Computed values

| Compound | Symmetry | Functional | Frohlich mass (hole) [mₑ] | Electron Fröhlich mass [mₑ] |
|---|---|---|---|---|
| TiMg$_6$O$_8$ | #225 | DFT (r2SCAN) | 5.6 | 4.5 |
| ZrTiO4 | P2/c | DFT (r2SCAN) | 2.4 | 3.0 |